CoMn2O6W (space group R3, rhombohedral) by PBE+U → cell volume (hexagonal axes, 30 atoms) 352.2 Å³, volume per atom 11.74 Å³
Pt5SbSe3 (space group Pc, monoclinic) by r2SCAN → cell volume (Z = 2) 350.1 Å³
K3W2Mo2O12 (space group P4/mmm) by r2SCAN → cell volume 235.2 Å³, number of atoms in the cell 19
Al6AsIn2PSb6 (space group Cm, monoclinic) by HSE06 → cell volume 915.6 Å³, number of formula units Z 2
ε-tantalum nitride (space group P-62m, hexagonal) by PET-OMat-S (machine-learned potential) → cell volume (6 atoms) 69.36 Å³
Mo2O6Ta (space group Pna2_1, orthorhombic) by r2SCAN+U → cell volume (36 atoms) 423.7 Å³, volume per atom 11.77 Å³
Nb2O8RuW (space group Cmm2, orthorhombic) by PET-OMat-S (machine-learned potential) → cell volume 285.0 Å³, number of atoms in the cell 24, volume per atom 11.87 Å³
O9Pb4Ta2 (space group P-3m1, trigonal) by PBE → cell volume (Z = 1) 245.0 Å³, volume per atom 16.33 Å³
InAl3P3N (space group P3m1) by rVV10 → cell volume 156.3 Å³, number of formula units Z 1
Ru5Si4Ti (space group P4/mmm, tetragonal) by BEEF-vdW → cell volume (Z = 1) 130.8 Å³
Cd2InMg6Se9 (space group P1, triclinic) by HSEsol → cell volume (36 atoms) 954.0 Å³
Bi3PS4Y4 (space group I-42m, tetragonal) by SG4 → cell volume (24 atoms) 551.2 Å³, volume per atom 22.97 Å³
CIN (space group Pmmn, orthorhombic) by r2SCAN+D3(BJ)-ATM → cell volume (Z = 2) 160.3 Å³
AlNbRu2 (space group P4/mmm, tetragonal) by PBE → cell volume 59.71 Å³, number of formula units Z 1
CIn2N2O2 (space group P6_3/mmc, hexagonal) by SCAN → cell volume (14 atoms) 174.7 Å³
Ge2Si (space group I4/mcm) by MACE-MPA-0 (machine-learned potential) → cell volume (12 atoms) 219.8 Å³